Simulation summary

tetragonal Sc<sub>2</sub>AuIn (P4/mmm) by vdW-DF3-opt1 → ΔE<sub>f</sub> -0.69 eV/atom
cubic HfMoTc<sub>2</sub> (Fm-3m) by r2SCAN meta-GGA → ΔE<sub>f</sub> -0.34 eV/atom
Y3AuC (Pnma) by r2SCAN meta-GGA → ΔE<sub>f</sub> -0.64 eV/atom
Hf2InC MAX phase (P63/mmc) by PBE0 → ΔE<sub>f</sub> -0.81 eV/atom
tetragonal Ti<sub>5</sub>Ru<sub>3</sub> (P4/mmm) by MACE-MPA-0 (machine-learned potential) → ΔE<sub>f</sub> -0.60 eV/atom
rhombohedral Rh<sub>4</sub>Bi<sub>4</sub>Se<sub>3</sub>S (R3) by GGA-PBEsol → ΔE<sub>f</sub> -0.44 eV/atom
monoclinic MnRe<sub>2</sub>O<sub>8</sub> (C2/m) by r²SCAN+U+rVV10 → ΔE<sub>f</sub> -1.89 eV/atom
rhombohedral CdAlSbS (R3m) by PET-OMAD-S (machine-learned potential) → ΔE<sub>f</sub> -0.42 eV/atom
triclinic C<sub>10</sub>H<sub>26</sub>Cl<sub>2</sub>N<sub>6</sub>NiO<sub>8</sub> (P-1) by r²SCAN+rVV10 → ΔE<sub>f</sub> -0.59 eV/atom
tetragonal FeRhPd<sub>2</sub> (P4/mmm) by PET-OMat-S (machine-learned potential) → ΔE<sub>f</sub> -0.03 eV/atom
tetragonal Ti<sub>4</sub>IrAu (P4/mmm) by r²SCAN+SOC (remark: doubtful: it includes the strain energy of another functional's geometry) → ΔE<sub>f</sub> -0.59 eV/atom
monoclinic As<sub>4</sub>Te<sub>3</sub>S<sub>3</sub> (Cm) by rev-vdW-DF2 → ΔE<sub>f</sub> -0.10 eV/atom
Co2HfSiGe (I4mm), 1 + 1 superlattice by BEEF-vdW → ΔE<sub>f</sub> -0.54 eV/atom
tetragonal LaPb (I4<sub>1</sub>/amd) by GGA-PBEsol → ΔE<sub>f</sub> -0.61 eV/atom
orthorhombic Y<sub>4</sub>AuS<sub>2</sub> (Cmcm) by r2SCAN meta-GGA → ΔE<sub>f</sub> -1.61 eV/atom
TaVIr2Ge2 (Pm) by r2SCAN meta-GGA → ΔE<sub>f</sub> -0.62 eV/atom
monoclinic Y<sub>4</sub>AsP<sub>2</sub>Se (P2/m) by PET-OMat-S (machine-learned potential) → ΔE<sub>f</sub> -1.73 eV/atom
monoclinic ZnAl<sub>2</sub>B<sub>2</sub>ON<sub>4</sub> (P2<sub>1</sub>) by r2SCAN meta-GGA → ΔE<sub>f</sub> -1.46 eV/atom
tetragonal FePbGe (P4/mbm) by MS-PBEl (remark: doubtful: it includes the strain energy of another functional's geometry) → ΔE<sub>f</sub> 0.21 eV/atom
cubic ScSn<sub>2</sub>TaO<sub>6</sub> (Fm-3m) by SevenNet-0 (machine-learned potential) → ΔE<sub>f</sub> -2.27 eV/atom
tetragonal ScZr<sub>2</sub>In (P4/mmm) by r2SCAN meta-GGA → ΔE<sub>f</sub> -0.29 eV/atom
rhombohedral HgCdZn<sub>5</sub>O<sub>7</sub> (R3m) by GGA-PBEsol → ΔE<sub>f</sub> -1.20 eV/atom
RbSiH2 (C2) by r²SCAN+D4 → ΔE<sub>f</sub> -0.16 eV/atom
Hf2Co2Ga (Immm) by r2SCAN meta-GGA → ΔE<sub>f</sub> -0.39 eV/atom
tetragonal W<sub>4</sub>Mo (I4/m) by HSE06 hybrid DFT (remark: doubtful: it includes the strain energy of another functional's geometry) → ΔE<sub>f</sub> 0.00 eV/atom
monoclinic Na<sub>2</sub>TeO<sub>3</sub> (P2<sub>1</sub>/c) by r2SCAN meta-GGA → ΔE<sub>f</sub> -1.63 eV/atom; vs experimental value: formation enthalpy -1003 kJ/mol
monoclinic Na<sub>3</sub>Y<sub>2</sub>ScS<sub>6</sub> (C2/m) by r2SCAN meta-GGA → ΔE<sub>f</sub> -2.10 eV/atom
tetragonal Zn<sub>3</sub>As<sub>2</sub> (P4<sub>2</sub>/nmc) by SCAN → ΔE<sub>f</sub> -0.15 eV/atom; vs experimental value: formation enthalpy -136 kJ/mol, or -0.282 eV/atom
tetragonal Zr<sub>5</sub>Au<sub>3</sub> (P4/mmm) by r2SCAN meta-GGA → ΔE<sub>f</sub> -0.47 eV/atom
hexagonal CeNi<sub>5</sub>In (P6<sub>3</sub>/mmc) by r2SCAN meta-GGA → ΔE<sub>f</sub> -0.31 eV/atom
trigonal Cm<sub>2</sub>SnI<sub>2</sub> (P-3m1) by r²SCAN+rVV10 → ΔE<sub>f</sub> -1.16 eV/atom
K2CuCdF6 (P4/mmm) by r2SCAN meta-GGA → ΔE<sub>f</sub> -2.51 eV/atom